Computed values

Within r2SCAN, the Cl–La complex (Cl_O–La_Zr) in m-ZrO2 is found to have a metastable (+3/+4) charge transition level above the VBM of -0.06 eV, a metastable (+2/+3) charge transition level above the VBM of -0.25 eV, a metastable (+1/+2) charge transition level above the VBM of -0.06 eV and a metastable (0/+1) charge transition level above the VBM of 0.03 eV.
Within r2SCAN, ScMg3Ag [C2/m, No. 12] is found to have an abs. cross section per particle volume (small sphere in water, 400–700 nm) of 18 μm²/μm³ and an abs. cross section per particle volume (small sphere in water, 700–1350 nm) of 4.9 μm²/μm³.
Within r2SCAN, Mg3RhIn [Cmcm, No. 63] is found to have a C44 of 22.9 GPa, a C55 of 55.3 GPa and a C66 of 29.8 GPa.
FeIr3 [Pmmm, No. 47] was studied in r2SCAN, where its shortest Ir–Ir bond length equals 2.64 Å and its minimum iron–iridium bond distance d_min equals 2.67 Å.
Within BLYP, layered perovskite Sr2RuO4 [I4/mmm] is found to have an E_f of -2.22 eV per atom.
BaReH9 [P6_3/mmc, No. 194] was studied in r2SCAN, where its rms atomic displacement of barium per Cartesian direction at 0 K equals 0.042 Å, its rms atomic displacement of rhenium per Cartesian direction at 0 K equals 0.036 Å and its rms atomic displacement of hydrogen per Cartesian direction at 0 K equals 0.151 Å.
Zr3Pd2Pt [P2_1/m, No. 11] was studied in r2SCAN, where its abs. cross section per particle volume (small sphere in water, 400–700 nm) equals 16 μm²/μm³ and its abs. cross section per particle volume (small sphere in water, 700–1350 nm) equals 5.0 μm²/μm³.
BaCo2Ga6Al3 [P6/mmm, No. 191] was studied in r2SCAN, where its E_f equals -0.39 eV per atom.
Within r2SCAN, Na3NiMn3S8 [R-3m, No. 166] is found to have a DOS(EF) of 0.38 per eV per atom.
A vacant Te site in MgZnTeSe [R3m, No. 160] was studied in r²SCAN+rVV10 with HSE06 band edges, where its emission FWHM at 300 K for hole capture in charge state +1 equals 0.53 eV.
Ca2NiPdIn4 [Amm2] was studied in MACE-MPA-0 (machine-learned potential), where its E_f equals -0.50 eV per atom.
Hf2Nb2Mn6GaAl [P-3m1, No. 164] was studied in r²SCAN+DMFT at 600 K with a fixed double counting, where its magnetic-ion share of the DMFT DOS at the gap edge where that share is smaller (0 if gapless or if a wide band sets the gap) equals 0.00 %.
Sm2Cu2Cd [P4/mbm, No. 127] was studied in r2SCAN, where its ρph(300 K) along the best-conducting direction (r2SCAN, SOC-corrected where applicable) equals 48.24 μΩ·cm.
Within r2SCAN, Ti4MoRu3 [P4/mmm, No. 123] is found to have an abs. cross section per particle volume (small sphere in water, 400–700 nm) of 8.3 μm²/μm³ and an abs. cross section per particle volume (small sphere in water, 700–1350 nm) of 4.0 μm²/μm³.
Within r2SCAN, CaAuInAl [C2/m, No. 12] is found to have a plasma frequency ωp of 4.41 eV, an RMS Fermi velocity of 7.21 ×10⁵ m/s, a ρ0 × λ of 19.8 ×10⁻¹⁶ Ω m², a minimum plasma frequency of 3.94 eV, a Drude plasma energy (maximum over directions) of 5.13 eV and a ρ0λ along the best axis of 15.4 ×10⁻¹⁶ Ω m².
Within r2SCAN, Eu2Si [Pnma, No. 62] is found to have a ⟨q_Bader⟩(Eu) of 1.09 e and a ⟨q_Bader⟩(Si) of -2.19 e.